## MnCo3N (P4/mmm)
r²SCAN results
unit cell volume: 53.65 Å³
number of formula units Z: 1

## SrAg2Se2 (P-3m1)
r2SCAN+rVV10 results
unit cell volume: 121.8 Å³
number of formula units Z: 1

## LiSc2NbN4 (Fmm2)
GGA-PBEsol results
unit cell volume (32 atoms): 341.4 Å³
volume per atom: 10.67 Å³

## Cs6OTe2 (P-3m1)
r²SCAN results
unit cell volume (9 atoms): 387.2 Å³
volume per atom: 43.02 Å³

## CsTl2BiBr6 (P21)
r2SCAN+rVV10 results
unit cell volume: 745.4 Å³
number of atoms in the cell: 20

## ordered Mg0.5Zn0.5F2 (I41/amd)
PET-OMat-S (machine-learned potential) results
unit cell volume (24 atoms): 256.4 Å³
volume per atom: 10.68 Å³

## HfTi3C4 (Pm-3m)
r²SCAN results
unit cell volume: 86.32 Å³
number of formula units Z: 1

## ordered In0.8Ga0.2Sb0.4As0.6 (Cm)
DFT-LDA results
unit cell volume: 575.5 Å³
number of atoms in the cell: 20

## MgZn3Se4 (P-4m2)
SevenNet-l3i5 (machine-learned potential) results
unit cell volume: 195.8 Å³
number of formula units Z: 1

## CoP2 (P21/c)
vdW-DF2 results
unit cell volume (12 atoms): 174.2 Å³

## Al6PAs3Sb2 (Cm)
PET-OMAD-S (machine-learned potential) results
unit cell volume: 583.5 Å³
number of formula units Z: 2

## ordered K1.5Li0.5CuAs (C2/m)
HSE results
unit cell volume (16 atoms): 419.0 Å³

## In3Al3As2Sb4 (Cm)
SevenNet-0 (machine-learned potential) results
unit cell volume: 733.9 Å³
number of formula units Z: 2
volume per atom: 30.58 Å³

## Sc2AuAl4Ge2 (I4/mmm)
PET-OMat-S (machine-learned potential) results
unit cell volume (18 atoms): 334.1 Å³

## CrTiN2 (P63/mmc)
GGA-PBEsol results
unit cell volume: 71.43 Å³
number of atoms in the cell: 8
volume per atom: 8.928 Å³

## ordered SrInP0.5As0.5 (P-6m2)
GGA-PBEsol results
unit cell volume (6 atoms): 164.8 Å³

## Sr2ZrTiO6 (Pm)
GGA-PBEsol results
unit cell volume: 172.1 Å³
number of formula units Z: 1

## TaTi2Ni6Al3 (Immm)
MACE-MPA-0 (machine-learned potential) results
unit cell volume: 309.7 Å³
number of atoms in the cell: 24

## Nb2WTa5 (Imm2)
r²SCAN results
unit cell volume: 283.5 Å³
number of formula units Z: 2

## V4In2BO (P-3m1)
r²SCAN results
unit cell volume: 111.0 Å³
number of atoms in the cell: 8
volume per atom: 13.88 Å³

## LiLu2Te4 (R-3m)
r²SCAN results
unit cell volume (hexagonal axes): 648.3 Å³
number of formula units Z: 3

## Sr3MgCo2O6 (C2)
r2SCAN+rVV10 results
remark: not the ground state
unit cell volume: 359.8 Å³
number of formula units Z: 2
volume per atom: 14.99 Å³

## IrRhZnGa (F-43m)
TM results
unit cell volume (16 atoms): 214.8 Å³
volume per atom: 13.42 Å³

## YBr3 (Fddd)
r2SCAN+D4 results
unit cell volume: 2291 Å³
number of atoms in the cell: 64
volume per atom: 35.79 Å³

## Cu2CdSiSeTe3 (Cm)
DFT-LDA results
unit cell volume (Z = 2): 409.0 Å³

## VPt3SSe7 (P3m1)
DFT-LDA results
unit cell volume: 235.4 Å³
number of atoms in the cell: 12

## SnGeC (P-3)
r²SCAN results
unit cell volume: 1604 Å³
number of formula units Z: 24

## GdNi3 (P63/mmc)
r²SCAN results
unit cell volume: 342.5 Å³
number of atoms in the cell: 24
volume per atom: 14.27 Å³

## fcc nickel
PW91 results
unit cell volume (4 atoms): 43.60 Å³

## Pb3SeTe2 (P4/nmm)
GGA-PBEsol results
unit cell volume: 381.9 Å³
number of atoms in the cell: 12
volume per atom: 31.82 Å³

## CaMnAlF7 (P2/m)
GGA-PBEsol results
unit cell volume (10 atoms): 142.2 Å³

## Mg3MnSe2Te2 (R3m)
HSE results
remark: not the ground state
unit cell volume (hexagonal axes, Z = 3): 713.4 Å³